DFT results

We ran r2SCAN+rVV10 on hexagonal Ba<sub>2</sub>AgAuP<sub>2</sub>(0001) (space group P-6m2, no. 187) (half a layer of Ba termination above AgP) and found that its workfunction is 1.62 eV.

When orthorhombic SrSnSe<sub>2</sub> (space group Pmc2<sub>1</sub>, no. 26) is calculated with r2SCAN+rVV10, the b-axis hole effective mass is 0.31 m0, the effective mass of holes in the a direction is 0.34 m0 and the c-axis hole effective mass is 0.40 m0.